Crystal	Space group	Functional	Result
PdCu3As	No. 129	r²SCAN	unit cell volume 134.3 Å³; number of formula units Z 2
FeSi2 (iron disilicide)	No. 225	r²SCAN	cell volume (12 atoms) 152.6 Å³; volume per atom 12.72 Å³
TiTaAuB	No. 63	GGA-PBEsol	volume of the conventional unit cell 218.7 Å³; number of atoms in the cell 16
Ta2V4C3As3	No. 15	r²SCAN	cell volume V 608.6 Å³; number of atoms in the cell 48
Cs2PbF2Br4	No. 12	HSE	unit cell volume 652.3 Å³; number of atoms in the cell 18
NbIrNiAl	No. 131	GGA-PBEsol	unit cell volume 112.9 Å³; number of atoms in the cell 8
Ru6PdNiSi4	No. 6	GGA-PBE	unit cell volume 158.0 Å³; number of atoms in the cell 12
Ba4Se2STe	Pmmm	HSE	unit-cell volume (8 atoms) 299.0 Å³